First-principles data

Formula; Space group; Case; Method; Remark; Result; lab value
Y8BTe4S3; #166; -; r²SCAN+rVV10; -; "formation energy relative to the convex hull 11 meV atom⁻¹; cohesive energy (E_coh) 5.53 eV per atom; electronic density of states at the Fermi level N(E_F) 0.29 per eV per atom; bare Sommerfeld coefficient 10.9 mJ/(mol K²); density 5.59 g cm⁻³; E_form (SOC) -1.758 eV per atom"; -
CrMnFeSi; #216; -; r²SCAN; -; "formation energy relative to the convex hull 177 meV atom⁻¹; cohesive energy (E_coh) 4.10 eV per atom; electronic density of states at the Fermi level N(E_F) 0.90 per eV per atom; bare Sommerfeld coefficient 8.52 mJ/(mol K²); density 7.34 g cm⁻³"; -
VSn2PtS8; P-3m1; on the lattice of VSn2PtSe8; PBEsol+DMFT; -; electronic specific heat coefficient 65.08 mJ/(mol K²); -
amorphous Zr0.37La0.36Hf0.27O1.82; -; -; r²SCAN+rVV10; a learned potential made the glass; "vibrational entropy at 300 K 2.65 k_B per atom; zero-point energy per atom 61.1 meV atom⁻¹"; -
MoCo2; #71; +2% isotropic strain within the (001) plane; PBEsol+DMFT; -; electronic specific heat coefficient 23.148 mJ/(mol K²); -
Li2SO4·H2O; #4; -; r²SCAN; -; "C_V at 50 K 26 J/(mol K); C_V at 100 K 59 J/(mol K); C_V at 200 K 111 J/(mol K); C_V at 298 K 146 J/(mol K); C_V at 600 K 198 J/(mol K); C_V at 1000 K 220 J/(mol K)"; heat capacity = 36.11 cal/(mol K) for Li2SO4(H2O) (298 K)
TlMoO2(PO4); #70; -; r²SCAN; -; "S_vib(50 K) 36.9 J/(mol K); S_vib(100 K) 80.1 J/(mol K); S_vib(200 K) 153.0 J/(mol K); S_vib(298 K) 210.6 J/(mol K); S_vib(600 K) 335.7 J/(mol K); S_vib(1000 K) 441.0 J/(mol K)"; -
CuMn2O4; #74; -; r²SCAN+U; -; "formation energy relative to the convex hull 25 meV atom⁻¹; electronic density of states at the Fermi level N(E_F) 0.012 per eV per atom; bare Sommerfeld coefficient 0.21 mJ/(mol K²); density 5.36 g cm⁻³"; CuMn2O4 (Fd-3m): density = 5.01 g/cm³